PbFCl-type BaHCl (101) on an orthorhombic V2MoO8 (010) substrate was studied in r2SCAN+rVV10, where its ideal work of separation (W_sep) equals 0.65 J/m², its shortest nearest-neighbour distance across the interface equals 1.64 Å and its interface dipole potential step ΔV equals -0.92 eV.